Simulation summary

CoNiGeSi (P21/m), 1 + 1 superlattice / LDA / density of electronic states g(E) within roughly 0.4 eV on either side of the Fermi level: 0.444 states/eV per atom
rhodium / PBE / density of electronic states g(E) within roughly 0.4 eV on either side of the Fermi level: 1.467 states/eV per atom